Hf2SiGeO8 (I-4m2) by DFT-PBEsol -> unit-cell volume 266.4 Å³, number of atoms in the cell 24
HgPb2S2Se (#1) by DFT-PBEsol -> unit-cell volume (6 atoms) 155.7 Å³
MgZn3Se2STe (Cm) by DFT-PBEsol -> unit-cell volume 380.5 Å³, number of atoms in the cell 16
Ga2Zn3V8TiC4 (#187) by DFT-r2SCAN -> unit-cell volume (18 atoms) 221.4 Å³, volume per atom 12.30 Å³
ordered Cd0.25Hg0.75Se0.75Te0.25 (#160) by Stillinger-Weber (force field) -> unit-cell volume (hexagonal axes, 24 atoms) 705.7 Å³
B3AlNSb3 (R3m) by TM -> unit-cell volume (hexagonal axes) 398.4 Å³, number of formula units Z 3
GeSeS (#9) by r2SCAN+rVV10 -> unit-cell volume (Z = 12) 981.0 Å³, volume per atom 27.25 Å³
Co2Fe (#164) by DFT-r2SCAN -> unit-cell volume 67.14 Å³, number of atoms in the cell 6, volume per atom 11.19 Å³
Zr2HfN3 (#164) by DFT-PBE -> unit-cell volume (12 atoms) 143.8 Å³
calcium metagermanate (CaGeO3) (#140) by DFT-PBEsol -> unit-cell volume (20 atoms) 207.8 Å³
CaSrNCl (#164) by SG4 -> unit-cell volume (8 atoms) 164.5 Å³
ZnN6 (P21/c) by rVV10 -> unit-cell volume (28 atoms) 388.9 Å³
BiIn2Au8 (#2) by DFT-r2SCAN -> unit-cell volume (11 atoms) 225.1 Å³, volume per atom 20.46 Å³
Pd5Sn2 (P4/mmm) by DFT-HSE06 -> unit-cell volume (Z = 1) 120.6 Å³
Al2RaTe4 (#125) by r2SCAN+rVV10 -> unit-cell volume 510.9 Å³, number of atoms in the cell 14
Cu2CaSi (#166) by PET-MAD-S 1.6 (machine-learned potential) -> unit-cell volume (hexagonal axes) 214.4 Å³, number of formula units Z 3
MgHg5Se6 (R32) by DFT-PBEsol -> unit-cell volume (hexagonal axes, 36 atoms) 1009 Å³, volume per atom 28.04 Å³
zinc gallium oxide (ZnGa2O4) (#122) by DFT-r2SCAN -> unit-cell volume 332.4 Å³, number of atoms in the cell 28
YAu (Cmcm) by vdW-DF-cx -> unit-cell volume 184.6 Å³, number of atoms in the cell 8
TcLi3H7 (#1) by DFT-r2SCAN -> unit-cell volume (Z = 1) 87.89 Å³
CrMoN2 (P3m1) by DFT-PBEsol -> unit-cell volume (8 atoms) 71.01 Å³, volume per atom 8.877 Å³
ilmenite-type calcium metastannate by CHGNet 0.3.0 (machine-learned potential) -> unit-cell volume (hexagonal axes, Z = 6) 416.1 Å³
Sn4C3Ge (P3m1) by rev-vdW-DF2 -> unit-cell volume 152.1 Å³, number of atoms in the cell 8, volume per atom 19.02 Å³
zinc metagermanate ilmenite by PET-OMat-S (machine-learned potential) -> unit-cell volume (hexagonal axes, Z = 6) 310.2 Å³